| formula | symmetry | method | result | observed |
|---|---|---|---|---|
| GeWO₄ | C2/c | r²SCAN+U | E_above_hull 239 meV atom⁻¹; theoretical density 6.96 g/cm³ | - |
| MoO₃ | P4/nmm | r²SCAN | E_above_hull 29 meV atom⁻¹; cohesive energy per atom 5.58 eV atom⁻¹; theoretical density 4.20 g/cm³ | MoO3 (molybdite, Pnma): density = 4.72 g/cm³; MoO3 (orthorhombic, Pnma): cohesive energy = 2136 kJ/mol (atomization energy at 0 K) |
| LiNpMo₂O₈ | C2 | r²SCAN+U | E_above_hull 36 meV atom⁻¹; theoretical density 5.92 g/cm³ | - |
| C₈H₈OS₂ | P2₁ | r²SCAN+rVV10 | E_above_hull 175 meV atom⁻¹; cohesive energy per atom 4.80 eV atom⁻¹; theoretical density 1.59 g/cm³ | - |
| Na₄SnCl₆ | Cmcm | r²SCAN | E_above_hull 25 meV atom⁻¹; cohesive energy per atom 3.21 eV atom⁻¹; theoretical density 2.72 g/cm³; ΔE_f with SOC -1.813 eV atom⁻¹ | - |
| MgTa₂O₆ | P321 | r²SCAN | E_above_hull 20 meV atom⁻¹; cohesive energy per atom 6.97 eV atom⁻¹; theoretical density 8.09 g/cm³; ΔE_f with SOC -3.118 eV atom⁻¹ | - |
| Ca₂Cd₂Sb₃ | C2/m | r²SCAN+rVV10 | E_above_hull 9 meV atom⁻¹; cohesive energy per atom 2.93 eV atom⁻¹; theoretical density 5.58 g/cm³; ΔE_f with SOC -0.723 eV atom⁻¹ | - |
| AcBrClF | R3m | r²SCAN+rVV10 | E_above_hull 30 meV atom⁻¹; cohesive energy per atom 5.18 eV atom⁻¹; theoretical density 5.57 g/cm³; ΔE_f with SOC -3.297 eV atom⁻¹ | - |
| La₃Al₂CrO₉ | P3̄m1 | r²SCAN+U | E_above_hull 16 meV atom⁻¹; theoretical density 6.64 g/cm³ | - |
| YInS₃ | R3̄ | r²SCAN | E_above_hull 47 meV atom⁻¹; cohesive energy per atom 4.62 eV atom⁻¹; theoretical density 4.18 g/cm³ | - |
| CaMgAsBr | R3̄m | r²SCAN+rVV10 | E_above_hull 5 meV atom⁻¹; cohesive energy per atom 3.71 eV atom⁻¹; theoretical density 3.42 g/cm³ | - |
| 2H-LiNbSe₂ | - | r²SCAN | E_above_hull 0.0 meV atom⁻¹; cohesive energy per atom 4.51 eV atom⁻¹; theoretical density 5.87 g/cm³ | - |
| Ba₄Zn₃F₁₄ | P6̄2m | r²SCAN | E_above_hull 16 meV atom⁻¹; cohesive energy per atom 4.69 eV atom⁻¹; theoretical density 5.19 g/cm³ | - |
| kotoite-type Cd₃(BO₃)₂ | - | r²SCAN | E_above_hull 0.0 meV atom⁻¹; cohesive energy per atom 4.89 eV atom⁻¹; theoretical density 5.83 g/cm³ | - |
| Ca₂ZrSe₄ | Pbam | r²SCAN+rVV10 | E_above_hull 53 meV atom⁻¹; cohesive energy per atom 4.99 eV atom⁻¹; theoretical density 4.50 g/cm³ | - |
| Ce₃BiO₄Cl₄ | Pmm2 | r²SCAN+U | E_above_hull 0.0 meV atom⁻¹; theoretical density 6.04 g/cm³ | - |